DFT results

Task: estimate the r²SCAN+rVV10 result for Rb2LiFeAs2 (Ibam).
Answer: conventional cell volume 611.8 Å³ and number of atoms in the cell 24